Lu2AlSn3O6 [C2/m] by GGA-PBEsol -> E_f -2.34 eV per atom
VWRhIr [I-4m2] by r²SCAN -> 5d orbital population per Ir atom (occupied states) 7.9, centroid of the occupied Ir 5d PDOS (EF = 0) -3.62 eV
cesium lithium sulfate [Pnma], interstitial Li by r2SCAN with HSE06 band edges (remark: further charges may be stable; The perfect crystal gains by a distortion that a defect or a carrier set off in another calculation, so it is probably unstable at 0 K, and these numbers are for the undistorted form) -> FWHM at 300 K of the luminescence from hole capture by a centre of charge 0 1.21 eV
HfZr6In [P4/mmm] by r²SCAN -> density of states at the Fermi level with spin-orbit coupling 1.18 per eV per atom
C6H8CuIN2 [P2_1/c] by r2SCAN+rVV10 -> VB1–VB2 splitting 0.00 eV
VNi6Si [P4/mmm] by r²SCAN -> modulus of rigidity 112 GPa, Young modulus 290 GPa, Poisson's ratio 0.30, calculated density 8.41 g cm⁻³, bulk modulus 238 GPa, universal anisotropy index (5G_V/GR + KV/KR − 6) 0.55
cadmium sulfide [P6_3mc], conduction electrons by HSE06 with spin–orbit coupling -> Seebeck coefficient (1e+18 cm⁻³ doping, 600 K) -361 μV K⁻¹, Seebeck coefficient (1e+19 cm⁻³ doping, 600 K) -176 μV K⁻¹, Seebeck coefficient (1e+20 cm⁻³ doping, 600 K) -58 μV K⁻¹
ordered Mg0.75Hg0.25Se [Pmn2_1] by r2SCAN+rVV10 -> computed energy gap of the non-polar reference 0.88 eV